When Cs2PdI2Br4 [I4/mmm, tetragonal] (absolute temperature 300 K) is calculated with r²SCAN+rVV10, the a-axis phonon thermal conductivity κ_ph is 0.45 W m⁻¹ K⁻¹, the lattice contribution to the b-axis thermal conductivity is 0.45 W m⁻¹ K⁻¹ and the c-axis lattice thermal conductivity is 0.48 W m⁻¹ K⁻¹.
When BaSr2Mn2Si4O14 [C2] (at 600 K) is calculated with r²SCAN+U, the κ_L is 1.9 W m⁻¹ K⁻¹, the lattice contribution to thermal conductivity in the isotopically pure limit is 1.9 W m⁻¹ K⁻¹, the lattice thermal conductivity κ_L for 100 nm grains is 1.7 W m⁻¹ K⁻¹, the thermal diffusivity α (lattice only) is 0.68 mm²/s, the constant-volume heat capacity is 2.88 MJ/(m³ K) and the specific-heat-weighted anharmonic phonon linewidth in percent of frequency is 3.6.
We ran r2SCAN on alpha-LiSiON (absolute temperature 300 K) and found that its κ_L is 22 W m⁻¹ K⁻¹, its lattice contribution to thermal conductivity in the isotopically pure limit is 22 W m⁻¹ K⁻¹, its lattice thermal conductivity κ_L for 100 nm grains is 12 W m⁻¹ K⁻¹, its thermal diffusivity α (lattice only) is 8.3 mm²/s, its constant-volume heat capacity is 2.59 MJ/(m³ K) and its specific-heat-weighted anharmonic phonon linewidth in percent of frequency is 0.80.
When GdRuO4 [P-1, triclinic] (absolute temperature 600 K) is calculated with r2SCAN, the a-axis phonon thermal conductivity κ_ph is 2.3 W m⁻¹ K⁻¹, the lattice contribution to the b-axis thermal conductivity is 2.7 W m⁻¹ K⁻¹ and the c-axis lattice thermal conductivity is 1.4 W m⁻¹ K⁻¹.
When PtSiSb [Pbca, orthorhombic] (absolute temperature 300 K) is calculated with r2SCAN, the κ_L is 15 W m⁻¹ K⁻¹, the lattice contribution to thermal conductivity in the isotopically pure limit is 16 W m⁻¹ K⁻¹, the lattice thermal conductivity κ_L for 100 nm grains is 7.1 W m⁻¹ K⁻¹, the thermal diffusivity α (lattice only) is 8.0 mm²/s, the constant-volume heat capacity is 1.94 MJ/(m³ K) and the specific-heat-weighted anharmonic phonon linewidth in percent of frequency is 0.49.
When Mg6ZnVO8 [P4/mmm, tetragonal] (absolute temperature 600 K) is calculated with r²SCAN+U, the a-axis phonon thermal conductivity κ_ph is 11 W m⁻¹ K⁻¹, the lattice contribution to the b-axis thermal conductivity is 11 W m⁻¹ K⁻¹ and the c-axis lattice thermal conductivity is 9.6 W m⁻¹ K⁻¹.
We ran r²SCAN+rVV10 on tetradymite-type Bi2Te2Se [R-3m] (at 300 K) and found that its κ_L is 1.9 W m⁻¹ K⁻¹, its lattice contribution to thermal conductivity in the isotopically pure limit is 1.9 W m⁻¹ K⁻¹, its lattice thermal conductivity κ_L for 100 nm grains is 1.3 W m⁻¹ K⁻¹, its thermal diffusivity α (lattice only) is 1.5 mm²/s, its constant-volume heat capacity is 1.23 MJ/(m³ K) and its specific-heat-weighted anharmonic phonon linewidth in percent of frequency is 3.1. Experimentally, it has a thermal conductivity of 0.013 W/(cm K) (300 K, lattice part, n-type).
We ran r2SCAN on orthorhombic calcium silicon nitride (absolute temperature 300 K) and found that its κ_L is 3.3 W m⁻¹ K⁻¹, its lattice contribution to thermal conductivity in the isotopically pure limit is 3.3 W m⁻¹ K⁻¹, its lattice thermal conductivity κ_L for 100 nm grains is 2.6 W m⁻¹ K⁻¹, its thermal diffusivity α (lattice only) is 1.4 mm²/s, its constant-volume heat capacity is 2.28 MJ/(m³ K) and its specific-heat-weighted anharmonic phonon linewidth in percent of frequency is 3.0.